DFT results

[r2SCAN] orthorhombic EuAu (space group Pnma): mean Bader charge on europium atoms = 1.29 e, mean Bader charge on gold atoms = -1.29 e
[r2SCAN] trigonal La2PdPt3Al2 (space group P3m1): mean Bader charge on lanthanum atoms = 1.62 e, mean Bader charge on palladium atoms = -1.17 e, mean Bader charge on platinum atoms = -1.87 e, mean Bader charge on aluminum atoms = 1.76 e